Computed values

cubic In2S4Zn, bands: hse06, direction: fastest, kelvin: 300, field: 26, length: 50
functional: ensemble Monte Carlo (on r2SCAN's valleys corrected by HSE06)
maximum drift velocity of electrons: 1.46 10⁷ cm/s
field at which electrons reach 90% of their maximum velocity: 35 kV/cm
field at the electrons' peak velocity: 48 kV/cm
fall of the electrons' velocity between the field of its maximum and twice that field: 23 %
drift velocity of electrons at 26 kV/cm: 1.08 10⁷ cm/s
mean energy of electrons at 26 kV/cm: 0.058 eV